First-principles data

- BaPd2Si (Cmcm): r²SCAN real part of the dielectric constant at a wavelength of 633 nm 0.30, optical dielectric constant (imaginary part, 633 nm) 11
- orthorhombic Sb5 Se1 (Imm2): r2SCAN+rVV10 real part of the dielectric constant at a wavelength of 633 nm -29, optical dielectric constant (imaginary part, 633 nm) 26